Cs₂Mn₃Se₄ in Ibam, #72 | GGA-PBE | volume of the unit cell: 1059 Å³ | number of atoms in the cell: 36
Al₆As₃P₂Sb in Cm, #8 | GGA-PBEsol | volume of the unit cell: 550.6 Å³ | number of atoms in the cell: 24
monoclinic strontium cobalt tungstate | r²SCAN+U | volume of the unit cell: 250.0 Å³ | number of atoms in the cell: 20 | volume per atom: 12.50 Å³
Zr2PdNi3In2 in P-4m2 | BLYP | volume of the unit cell (Z = 1): 138.1 Å³
Al₂CrO₅ in C2/c, #15 | r²SCAN+U | volume of the unit cell: 290.2 Å³ | number of formula units Z: 4 | volume per atom: 9.070 Å³
CdI in R3̄m, #166 | r²SCAN+rVV10 | volume of the unit cell (hexagonal axes, Z = 6): 443.9 Å³
B₃InN₃P in R3m, #160 | HSE | volume of the unit cell (hexagonal axes, 24 atoms): 228.5 Å³
As₂Na₄Sr in R3̄m, #166 | r²SCAN+rVV10 | volume of the unit cell (hexagonal axes, Z = 3): 525.6 Å³
Sc4IrBi2 in I4/mcm | r²SCAN | volume of the unit cell: 685.7 Å³ | number of atoms in the cell: 28
RbNiBi3 in P63/mmc | r²SCAN+rVV10 | volume of the unit cell (10 atoms): 302.7 Å³
HfIn₃Ti₂ in P3̄m1, #164 | r²SCAN+D3(BJ) | volume of the unit cell: 118.6 Å³ | number of formula units Z: 1
Au₃MgZr₂ in P4/mmm, #123 | EAM (force field) (remark: doubtful: it relaxed to a cell whose proportions differ from the given one's by over 8%) | volume of the unit cell (6 atoms): 123.5 Å³